Simulation summary

## MgCo2V2O8 in C2/m
r2SCAN+U results
total spin moment: 0.00 μB per formula unit

## tetragonal GaMnNiPd in I-4m2
HISS results
remark: another spin order may be lower
total spin moment: 4.90 μB per formula unit

## trigonal C₃CaLi₃Mg₂P₃ in P-3m1
PBEsol results
total spin moment: 0.00 μB per formula unit

## Ca4P2Te in R-3m
r2SCAN+rVV10 results
total spin moment: 0.00 μB per formula unit

## hexagonal InN₂Sc₃ in P6₃/mmc
r2SCAN results
total spin moment: 0.00 μB per formula unit

## orthorhombic Cs₆STe in Imm2
r2SCAN+rVV10 results
total spin moment: 0.00 μB per formula unit

## tetragonal LiNa₂S₄V in I-42m
r2SCAN results
total spin moment: 0.00 μB per formula unit

## orthorhombic CdCuF₇Na₂ in Imma
HSE06 results
total spin moment: 0.00 μB per formula unit

## tetragonal FeMnPd₂ in I4/mmm
r2SCAN results
remark: not the ground state
total spin moment: 8.18 μB per formula unit

## Ga2HfSnO7 in P-1
HSE06 results
total spin moment: 0.00 μB per formula unit

## FePt2Zn in P4/mmm
LDA results
total spin moment: 3.30 μB per formula unit

## rhombohedral BeCa₇F₄₈Nb₈ in R3m
r2SCAN results
remark: the magnetic order is undecided
total spin moment: 8.00 μB per formula unit